{"formula": "BaSrF2", "sg": "R-3m", "xc": "r2SCAN meta-GGA", "Fermi-level density of states [per eV per atom]": 0.21}